Simulation summary

Crystal & Method & Remark & Result \\
\hline
R$\bar{3}$ MgPSe$_{3}$ (0001)/P6$_{3}$/mmc Sc$_{2}$O$_{2}$S (0001) & r2SCAN+rVV10 & - & work of separation 0.40 J/m2; minimum interfacial distance 3.31 Å; interface dipole Δ -0.68 eV \\
Fm$\bar{3}$m Al (110)/Immm Na$_{2}$PtO$_{2}$ (001), fit 2 & r2SCAN+rVV10 & this method failed a lab check: work of separation & work of separation 0.808 J/m2 \\
I$\bar{4}$2d AgAlSe$_{2}$ (103)/I$\bar{4}$2d AgInSe$_{2}$ (103) & r2SCAN+rVV10 & - & work of separation 1.31 J/m2; minimum distance across the interface 2.39 Å; interface dipole Δ 0.51 eV \\
Cmce BaSiN$_{2}$ (010)/Pnma GdScO$_{3}$ (100) & r2SCAN+rVV10 & - & work of separation 0.719 J/m2; minimum interfacial distance 2.59 Å; interface dipole Δ -1.75 eV \\
Fm$\bar{3}$m ThO$_{2}$ (110)/Pm$\bar{3}$m BaSnO$_{3}$ (110) & r2SCAN+rVV10 & - & work of separation 1.46 J/m2; minimum interfacial distance 2.33 Å; interface dipole Δ -1.33 eV \\
R$\bar{3}$c Ti$_{2}$O$_{3}$ (0001)/P2$_{1}$/c Co$_{2}$Al$_{9}$ (001) & r2SCAN+rVV10 & - & work of separation 2.03 J/m2; minimum interfacial distance 1.92 Å; work function difference (Ti$_{2}$O$_{3}$ minus Co$_{2}$Al$_{9}$) -0.904 eV \\
Fm$\bar{3}$m Ag (100)/Fd$\bar{3}$m Ti$_{2}$C (100) & r2SCAN+rVV10 & - & work of separation 2.01 J/m2; minimum interfacial distance 2.44 Å; work function difference (Ag minus Ti$_{2}$C) 0.475 eV \\
Pnma Sr$_{2}$Si (010)/R$\bar{3}$m KPrTe$_{2}$ (0001) & r2SCAN+rVV10 & - & work of separation 0.41 J/m2; minimum interfacial distance 3.23 Å; interface dipole Δ 2.16 eV \\
P2$_{1}$/m TiS$_{3}$ (001)/Fm$\bar{3}$m HfO$_{2}$ (110) & r2SCAN+rVV10 & - & work of separation 0.66 J/m2; minimum interfacial distance 2.87 Å; interface dipole Δ -0.61 eV \\
P$\bar{3}$m1 Ho$_{2}$O$_{2}$Se (01$\bar{1}$1)/R$\bar{3}$ MgTiO$_{3}$ (01$\bar{1}$2) & r2SCAN+rVV10 & - & work of separation 1.14 J/m2; minimum interfacial distance 2.01 Å; interface dipole Δ 0.22 eV \\
Cmcm InVO$_{4}$ (010)/P4/nbm BaAl$_{2}$Te$_{4}$ (100) & r2SCAN+rVV10 & - & work of separation 1.02 J/m2; minimum interfacial distance 1.79 Å; interface dipole Δ 1.63 eV \\
C2/m Al$_{2}$O$_{3}$ (100)/F$\bar{4}$3m ZnTe (110) & r2SCAN+rVV10 & - & work of separation 0.21 J/m2; minimum interfacial distance 3.23 Å; interface dipole Δ 0.10 eV \\
P$\bar{6}$2m SrAs (10$\bar{1}$0)/P3$_{1}$21 Te (10$\bar{1}$0) & r2SCAN+rVV10 & - & work of separation 0.98 J/m2; minimum interfacial distance 2.68 Å; interface dipole Δ -1.90 eV \\
Cmc2$_{1}$ Si$_{2}$N$_{2}$O (110)/Pmc2$_{1}$ AlInN$_{2}$ (010) [wurtzite (10-10)] & r2SCAN+rVV10 & - & work of separation 1.98 J/m2; minimum interfacial distance 1.75 Å; interface dipole Δ 0.695 eV \\
P6$_{3}$/mmc Dy (10$\bar{1}$1)/F$\bar{4}$3m BN (110) & r2SCAN+rVV10 & this method failed a lab check: work of separation & work of separation 2.18 J/m2 \\
P$\bar{3}$m1 Cs$_{2}$PtC$_{2}$ (11$\bar{2}$0)/P4$_{2}$/mnm MgF$_{2}$ (101) & r2SCAN+rVV10 & - & work of separation 0.36 J/m2; minimum interfacial distance 2.78 Å; interface dipole Δ -1.36 eV \\